DFT results

At the DFT-r2SCAN level, SrMn₃Al₉ (C2/m, No. 12) shows a rigidity modulus of 61.9 GPa, a Young's modulus of 147 GPa, a ν of 0.19, a volumetric mass density of 3.81 g/cm^3, a bulk modulus B of 78.1 GPa and a universal elastic anisotropy index of 0.17.

At the DFT-r2SCAN level, TiWP₂ (P-6m2, No. 187) shows a rigidity modulus of 118 GPa and a Young's modulus of 294 GPa.

According to DFT-r2SCAN, La₂RhSi (Amm2, No. 38) has a rigidity modulus of 13.8 GPa, a Young's modulus of 38.6 GPa, a ν of 0.40, a volumetric mass density of 6.76 g/cm^3, a bulk modulus B of 64.2 GPa and a universal elastic anisotropy index of 2.0.

According to r2SCAN+rVV10, BPS4 (P222) has a rigidity modulus of 10.2 GPa, a Young's modulus of 26.4 GPa, a ν of 0.29, a volumetric mass density of 2.22 g/cm^3, a bulk modulus B of 14.2 GPa and a universal elastic anisotropy index of 37. Experiment gives BPS4 (α, orthorhombic, I222) a density of 1.98 g/cm³ (experimental, not X-ray).

According to DFT-r2SCAN, YSc3Zr2N6 (C2/m) has a rigidity modulus of 163 GPa, a Young's modulus of 392 GPa, a ν of 0.20, a volumetric mass density of 5.61 g/cm^3, a bulk modulus B of 218 GPa and a universal elastic anisotropy index of 0.00.

At the DFT-r2SCAN level, Mn₆GaGe (P-6m2, No. 187) shows a rigidity modulus of 64 GPa.

According to DFT-r2SCAN, Zr₆AuSn (Pm-3, No. 200) has a rigidity modulus of 64.1 GPa, a Young's modulus of 162 GPa, a ν of 0.26, a volumetric mass density of 8.32 g/cm^3, a bulk modulus B of 114 GPa and a universal elastic anisotropy index of 0.25.

At the r2SCAN+rVV10 level, Co₂AsTe₂ (P6₃/mmc, No. 194) shows a rigidity modulus of 30.0 GPa, a Young's modulus of 76.8 GPa, a ν of 0.28, a volumetric mass density of 7.85 g/cm^3, a bulk modulus B of 43.5 GPa and a universal elastic anisotropy index of 1.7.

At the r2SCAN+rVV10 level, PbCdTeO6 (P312) shows a rigidity modulus of 44 GPa and a Young's modulus of 118 GPa.

At the DFT-r2SCAN level, Ca₃Pd₇Ag₂ (R-3m, No. 166) shows a rigidity modulus of 38.0 GPa, a Young's modulus of 102 GPa, a ν of 0.34, a volumetric mass density of 7.95 g/cm^3, a bulk modulus B of 106 GPa and a universal elastic anisotropy index of 0.60.

At the DFT-r2SCAN level, Sc₆Ge₂TeS₃ (C2/m, No. 12) shows a rigidity modulus of 56.3 GPa, a Young's modulus of 138 GPa, a ν of 0.23, a volumetric mass density of 4.38 g/cm^3, a bulk modulus B of 84.2 GPa and a universal elastic anisotropy index of 0.32.

According to r2SCAN+U, NiAl2TiO6 (R3) has a rigidity modulus of 119 GPa and a Young's modulus of 304 GPa.

At the DFT-r2SCAN level, Sc₄GaAsSe₂ (P2/m, No. 10) shows a rigidity modulus of 49.7 GPa, a Young's modulus of 124 GPa, a ν of 0.24, a volumetric mass density of 4.83 g/cm^3, a bulk modulus B of 80.6 GPa and a universal elastic anisotropy index of 0.65.

At the DFT-r2SCAN level, Ti2TaNb3 (P-1) shows a rigidity modulus of 38.3 GPa, a Young's modulus of 106 GPa, a ν of 0.39, a volumetric mass density of 8.69 g/cm^3, a bulk modulus B of 155 GPa and a universal elastic anisotropy index of 0.43.

At the DFT-r2SCAN level, Hf₂NiSb (P2₁/m, No. 11) shows a rigidity modulus of 66.6 GPa, a Young's modulus of 172 GPa, a ν of 0.29, a volumetric mass density of 11.6 g/cm^3, a bulk modulus B of 134 GPa and a universal elastic anisotropy index of 0.62.

At the DFT-r2SCAN level, Rh5PtGa6 (Immm) shows a rigidity modulus of 68.9 GPa, a Young's modulus of 186 GPa, a ν of 0.35, a volumetric mass density of 11.3 g/cm^3, a bulk modulus B of 206 GPa and a universal elastic anisotropy index of 0.79.

At the DFT-r2SCAN level, FeBe₃ (P3m1, No. 156) shows a rigidity modulus of 141 GPa and a Young's modulus of 308 GPa.

According to r2SCAN+U, LiMoO2 (I41/amd) has a rigidity modulus of 91 GPa and a Young's modulus of 223 GPa.

According to r2SCAN+rVV10, PdPS (Pbcn, No. 60) has a rigidity modulus of 33 GPa and a Young's modulus of 85 GPa.

At the DFT-r2SCAN level, La₂CoPdN (P4/mmm, No. 123) shows a rigidity modulus of 39.6 GPa, a Young's modulus of 105 GPa, a ν of 0.33, a volumetric mass density of 7.66 g/cm^3, a bulk modulus B of 101 GPa and a universal elastic anisotropy index of 1.6.

At the DFT-r2SCAN level, olivine-type LiInGeO₄ shows a rigidity modulus of 56.9 GPa, a Young's modulus of 144 GPa, a ν of 0.27, a volumetric mass density of 5.25 g/cm^3, a bulk modulus B of 104 GPa and a universal elastic anisotropy index of 0.11.

At the DFT-r2SCAN level, Ag2C2O5 (P1) shows a rigidity modulus of 9.9 GPa, a Young's modulus of 27.8 GPa, a ν of 0.40, a volumetric mass density of 4.84 g/cm^3, a bulk modulus B of 32.3 GPa and a universal elastic anisotropy index of 5.2.

According to DFT-r2SCAN, V₆SnSi (Pm-3, No. 200) has a rigidity modulus of 72.0 GPa, a Young's modulus of 191 GPa, a ν of 0.33, a volumetric mass density of 6.75 g/cm^3, a bulk modulus B of 186 GPa and a universal elastic anisotropy index of 0.26.

At the DFT-r2SCAN level, MnCoRuGa (F-43m) shows a rigidity modulus of 99.3 GPa, a Young's modulus of 253 GPa, a ν of 0.27, a volumetric mass density of 9.31 g/cm^3, a bulk modulus B of 184 GPa and a universal elastic anisotropy index of 0.97.

According to DFT-r2SCAN, BaSr₄In₂ (R-3m, No. 166) has a rigidity modulus of 11.6 GPa, a Young's modulus of 29.5 GPa, a ν of 0.27, a volumetric mass density of 4.08 g/cm^3, a bulk modulus B of 20.8 GPa and a universal elastic anisotropy index of 0.29.

At the r2SCAN+rVV10 level, CsNaTe (P4/nmm, No. 129) shows a rigidity modulus of 7 GPa and a Young's modulus of 20 GPa.

At the r2SCAN+U level, Mg7CoMo16O32 (I-42m) shows a rigidity modulus of 43 GPa and a Young's modulus of 118 GPa.

At the DFT-r2SCAN level, Sc2Zr (C2/m) shows a rigidity modulus of 41.5 GPa, a Young's modulus of 103 GPa, a ν of 0.25, a volumetric mass density of 4.13 g/cm^3, a bulk modulus B of 67.8 GPa and a universal elastic anisotropy index of 0.02.

According to r2SCAN+rVV10, Ni₅GeS₂ (I4/mmm, No. 139) has a rigidity modulus of 44.7 GPa, a Young's modulus of 110 GPa, a ν of 0.23, a volumetric mass density of 6.67 g/cm^3, a bulk modulus B of 58.2 GPa and a universal elastic anisotropy index of 1.9.

According to DFT-r2SCAN, CoMn₂RuN₄ (P1, No. 1) has a rigidity modulus of 48.4 GPa, a Young's modulus of 128 GPa, a ν of 0.32, a volumetric mass density of 6.41 g/cm^3, a bulk modulus B of 112 GPa and a universal elastic anisotropy index of 1.6.

According to r2SCAN+rVV10, C₁₄H₁₈CdO₁₂S₂ (P-1, No. 2) has a rigidity modulus of 9.5 GPa, a Young's modulus of 25.3 GPa, a ν of 0.34, a volumetric mass density of 2.11 g/cm^3, a bulk modulus B of 19.5 GPa and a universal elastic anisotropy index of 5.4.

According to DFT-r2SCAN, K₃MoN₃ (Cmcm, No. 63) has a rigidity modulus of 27.4 GPa, a Young's modulus of 70.1 GPa, a ν of 0.28, a volumetric mass density of 3.07 g/cm^3, a bulk modulus B of 52.4 GPa and a universal elastic anisotropy index of 0.40.